DFT results

L21 FeCo2Ge | rSCAN | N(E) within ~0.2 eV of E_F: 0.159 states/eV per atom | mean Fermi speed: 9.538 10⁵ m/s | spin polarization near the Fermi level: 88.84 % | largest local magnetic moment (spin contribution): 3.108 μB
Al1 Ca1 Gd1 O4 (space group Aem2, no. 39) | r2SCAN | atomic volume: 11.4 Å3/atom
P6/mmm BaAg5(0001) on P-4m2 InGaAs2(100) [zincblende (110)] | r2SCAN+rVV10 | closest atomic contact across the interface: 2.73 Å | interface dipole potential: -1.38 eV
Np1 O6 Sr1 Tm1 (space group P-31c, no. 163) | HSE06 (remark: 4f levels left out) | calculated minimum direct band gap: 3.21 eV | calculated band gap including spin-orbit coupling: 2.85 eV | calculated direct band gap with SOC: 2.87 eV
Al2 Co2 La5 (space group Pbam, no. 55) | r2SCAN | calculated energy gap: 0.00 eV
FePd14Pt (space group Amm2) | r2SCAN | resistivity × MFP, worst axis: 14.4 ×10⁻¹⁶ Ω m² | current spin polarization: 28 %
Ag2 Hg1 S4 Sn1 (space group I-42m, no. 121), Mössbauer signal from 119Sn nuclei | r2SCAN+rVV10 | Sn Mössbauer isomer shift with respect to CaSnO3 or SnO2: 1.44 mm/s | Sn Mössbauer ΔE_Q: 0.02 mm/s | principal component of the electric field gradient at the tin site: -0.27 ×10²¹ V/m² | Sn quadrupolar asymmetry parameter η_Q: 0.00
Ca2Mg(PO4)2·2H2O (space group P-1, no. 2), mobile electrons | r2SCAN+SOC | thermoelectric power (TEP) at 300 K with doping of 1e+18 per cubic centimetre: -402 μV/K | thermoelectric power (TEP) at 300 K with doping of 1e+19 per cubic centimetre: -211 μV/K | thermoelectric power (TEP) at 300 K with doping of 1e+20 per cubic centimetre: -68 μV/K
Al1 Si1 W2 (space group P4mm, no. 99) | r2SCAN | ε_1 at 633 nm: 19 | imaginary part of the dielectric function at 633 nm: 22
B3 Ca5 F1 O9 (space group Cm, no. 8) | r2SCAN | K_0: 96 GPa
K2Li2SnTe4 (space group Fmm2) | PBEsol | softest optical mode frequency at q = 0 (negative if unstable): 42.26 cm^-1
Al3 La1 Ni2 (space group Cmcm, no. 63) | r2SCAN | mean Bader effective charge Q_B of La: 1.25 e | mean Bader effective charge Q_B of Ni: -2.30 e | mean Bader effective charge Q_B of Al: 1.12 e
F4 V1 (space group Pbam, no. 55) | r2SCAN+U+rVV10 | distance to the convex hull: 50 meV per atom | crystallographic density D_x: 3.48 g/cc; vs lab value: F4 V1 (P21/m): density = 3.15 g/cm³
LiPbNpBr6 (space group P-31c) | r2SCAN+rVV10 | net spin moment: 0.44 μB per atom
Heusler Co2MnSi (space group Fm-3m, no. 225), Te as a dilute alloying solute | r2SCAN (remark: it replaces Si) | solution enthalpy at the solid solubility limit: 1.75 eV | ΔV: 10.8 Å³ per solute atom
Pt1 S2 Se2 Ti1 (space group P-3m1, no. 164) | LDA | c33: 61.68 GPa | c44: 36.96 GPa | Poisson's ratio (Voigt–Reuss–Hill average): 0.222